{"compound": "IrF4", "space_group": "Fdd2", "system": "(001) surface, ending in IrF2 over 2 F and, on the other side, ending in 2 F over IrF2", "method": "r2SCAN meta-GGA", "mean surface energy [J/m²]": 0.29, "mean tensile surface stress averaged over directions [N/m]": 0.0}
{"compound": "ZrPd2Pt5(101) surface", "space_group": "I4/mmm", "system": "terminated by half a layer of Pt over Pt and Pt and, on the other side, terminated by half a layer of Pt over Pd, Pt and Zr", "method": "r2SCAN meta-GGA", "mean surface energy [J/m²]": 2.11, "mean tensile surface stress averaged over directions [N/m]": 2.4}
{"compound": "DyAl3(10-11) surface", "space_group": "R-3m", "system": "terminated by DyAl over Dy and, on the other side, terminated by Dy over Al", "method": "r2SCAN meta-GGA", "mean surface energy [J/m²]": 1.33, "mean tensile surface stress averaged over directions [N/m]": 1.0}
{"compound": "Ti3NiIr2GaAl2(010) surface", "space_group": "Amm2", "system": "terminated by half a layer of Al over Ir and, on the other side, terminated by half a layer of Al over TiNiGa", "method": "r2SCAN meta-GGA", "mean surface energy [J/m²]": 2.38, "mean tensile surface stress averaged over directions [N/m]": 2.0}
{"compound": "FePd3Pt4(101) surface", "space_group": "I4/mmm", "system": "terminated by Fe over Pt and, on the other side, terminated by Pt over Pd, Pt and Pd", "method": "r2SCAN meta-GGA", "mean surface energy [J/m²]": 2.14, "mean tensile surface stress averaged over directions [N/m]": 1.9}
{"compound": "CaPt2Al2(001) surface", "space_group": "I4/mmm", "system": "terminated by Ca over Pt and, on the other side, terminated by Pt over 2 Al", "method": "r2SCAN meta-GGA", "mean surface energy [J/m²]": 1.28, "mean tensile surface stress averaged over directions [N/m]": 0.4}
{"compound": "Sc8C4N(10-11) surface", "space_group": "R-3m", "system": "terminated by half a layer of Sc over C2N, 4 Sc and 2 C and, on the other side, terminated by half a layer of Sc over 2 C, 4 Sc and C2N", "method": "r2SCAN meta-GGA", "mean surface energy [J/m²]": 1.98, "mean tensile surface stress averaged over directions [N/m]": 0.5}
{"compound": "CaAlSiH(10-10) surface", "space_group": "P3m1", "system": "terminated by AlH over Si and, on the other side, terminated by Ca over Si", "method": "r2SCAN meta-GGA", "mean surface energy [J/m²]": 0.96, "empty surface states below conduction bottom [eV]": 0.31, "mean tensile surface stress averaged over directions [N/m]": 1.5}
{"compound": "Sc3InO", "space_group": "Pm-3m", "system": "(100) surface, ending in Sc2O over ScIn and, on the other side, ending in ScIn over Sc2O", "method": "r2SCAN meta-GGA", "mean surface energy [J/m²]": 1.24, "mean tensile surface stress averaged over directions [N/m]": 2.2}
{"compound": "UPtGa5(001) surface", "space_group": "P4/mmm", "system": "terminated by UGa over 2 Ga and, on the other side, terminated by 2 Ga over Pt", "method": "r2SCAN meta-GGA", "mean surface energy [J/m²]": 1.23, "mean tensile surface stress averaged over directions [N/m]": 0.7}
{"compound": "Zr2Co3Ir(10-11) surface", "space_group": "R-3m", "system": "terminated by Co2Ir over Zr and, on the other side, terminated by Zr over Co", "method": "r2SCAN meta-GGA", "mean surface energy [J/m²]": 2.39, "mean tensile surface stress averaged over directions [N/m]": 1.4}
{"compound": "CuGaSeS(11-1) surface", "space_group": "Cc", "system": "terminated by Cu over S and, on the other side, terminated by Se over Ga, Se and Ga", "method": "r2SCAN meta-GGA", "mean surface energy [J/m²]": 0.49, "mean tensile surface stress averaged over directions [N/m]": 0.0}
{"compound": "ZnSiAsP", "space_group": "Cc", "system": "(20-1) surface, ending in SiAs over ZnP and, on the other side, ending in ZnP over SiAs", "method": "r2SCAN meta-GGA", "mean surface energy [J/m²]": 0.87, "empty surface states below conduction bottom [eV]": 0.68, "mean tensile surface stress averaged over directions [N/m]": 0.8}
{"compound": "Cs5Cd2Tl11(001) surface", "space_group": "Amm2", "system": "terminated by Tl over 2 Cs, Tl, 2 Tl, 2 Cs, 2 Tl (out of CsTl2) and 2 Cd and, on the other side, terminated by Cs (out of CsTl2) over Tl, 2 Tl and 2 Tl", "method": "r2SCAN meta-GGA", "mean surface energy [J/m²]": 0.25, "mean tensile surface stress averaged over directions [N/m]": 0.2}
{"compound": "BaPdAuIn2(001) surface", "space_group": "P4/nmm", "system": "terminated by half a layer of Ba over In and, on the other side, terminated by half a layer of Ba over Au", "method": "r2SCAN meta-GGA", "mean surface energy [J/m²]": 0.78, "mean tensile surface stress averaged over directions [N/m]": 0.4}
{"compound": "L12 Ni3Ga(110) surface", "system": "terminated by NiGa over 2 Ni and, on the other side, terminated by 2 Ni over NiGa", "method": "r2SCAN meta-GGA", "mean surface energy [J/m²]": 2.23, "mean tensile surface stress averaged over directions [N/m]": 1.7}
{"compound": "BaAs2(010) surface", "space_group": "Pc", "system": "terminated by half a layer of Ba over 2 As, Ba and As and, on the other side, terminated by half a layer of Ba over As", "method": "r2SCAN+rVV10", "mean surface energy [J/m²]": 0.57, "mean tensile surface stress averaged over directions [N/m]": 0.5}
{"compound": "rocksalt tin monophosphide(111) surface", "system": "terminated by P over Sn and, on the other side, terminated by Sn over P", "method": "r2SCAN meta-GGA", "mean surface energy [J/m²]": 0.29, "mean tensile surface stress averaged over directions [N/m]": -0.1}
{"compound": "YPdSi(010) surface", "space_group": "Pmmn", "system": "terminated by Pd over Si and, on the other side, terminated by 2 Y over Pd", "method": "r2SCAN meta-GGA", "mean surface energy [J/m²]": 1.69, "mean tensile surface stress averaged over directions [N/m]": 1.7}
{"compound": "Cr3Rh(100) surface", "space_group": "Pm-3n", "system": "terminated by Cr over Cr2Rh and, on the other side, terminated by Cr2Rh over Cr", "method": "r2SCAN meta-GGA", "mean surface energy [J/m²]": 2.21, "mean tensile surface stress averaged over directions [N/m]": -0.3}
{"compound": "LaAgIn2(001) surface", "space_group": "Cmcm", "system": "terminated by half a layer of In over In and, on the other side, terminated by half a layer of In over LaAg", "method": "r2SCAN meta-GGA", "mean surface energy [J/m²]": 0.98, "mean tensile surface stress averaged over directions [N/m]": 1.2}
{"compound": "chalcopyrite zinc tin diphosphide(101) surface", "space_group": "I-42d", "system": "terminated by half a layer of Zn over P", "method": "r2SCAN meta-GGA", "mean surface energy [J/m²]": 0.94, "mean tensile surface stress averaged over directions [N/m]": 0.9}
{"compound": "TiCuSn(0001) surface", "space_group": "P63mc", "system": "terminated by half a layer of Ti over Cu and, on the other side, terminated by half a layer of Ti over Sn", "method": "r2SCAN meta-GGA", "mean surface energy [J/m²]": 1.32, "mean tensile surface stress averaged over directions [N/m]": 0.7}
{"compound": "Mn3V(PO4)6", "space_group": "R3", "system": "(10-11) surface, ending in half a plane of O over O and Mn and, on the other side, ending in half a plane of O over O and PO", "method": "r2SCAN meta-GGA", "mean surface energy [J/m²]": 1.06, "mean tensile surface stress averaged over directions [N/m]": 0.3}